DFT results

When tetragonal ScCr$_4$Al$_8$ (I4/mmm) is calculated with DFT (r2SCAN), the incompressibility is 98 GPa.
We ran DFT (r2SCAN) on rhombohedral Sc$_2$MgB$_4$N (R-3m) and found that its incompressibility is 178 GPa.
When tetragonal ScCu$_2$Ag$_2$Sn (P-4m2) (m/n superlattice, m = 2, n = 2) is calculated with PET-OMat-S (machine-learned potential) (remark: doubtful: it relaxed to a cell whose proportions differ from the given one's by over 8%), the incompressibility is 89 GPa.
When tetragonal TaMnPd$_6$ (P4/mmm) (at p = 10 GPa) is calculated with DFT (r2SCAN), the incompressibility is 239 GPa.
We ran DFT (r2SCAN) on tetragonal Zr$_5$TiPd$_4$ (P4/mmm) and found that its incompressibility is 130 GPa.
When tetragonal NbRh$_3$Al$_2$ (P4/mmm) is calculated with DFT (r2SCAN), the incompressibility is 225 GPa.
When orthorhombic CoPt$_2$Ni (Pmm2) is calculated with EAM (force field), the incompressibility is 219 GPa.
When hexagonal GeSSe (P6$_3$mc) is calculated with rev-vdW-DF2, the incompressibility is 37 GPa.
When triclinic BaCaLaSbO$_6$ (P-1) is calculated with DFT (r2SCAN), the incompressibility is 128 GPa.
We ran MEAM (force field) on rhombohedral TiNi$_3$ (R-3m) and found that its incompressibility is 154 GPa.
We ran DFT (r2SCAN) on trigonal SrGaGeH (P3m1) and found that its incompressibility is 53 GPa.
When rhombohedral Cr$_2$Rh$_2$C (R-3m) is calculated with DFT (r2SCAN), the incompressibility is 234 GPa.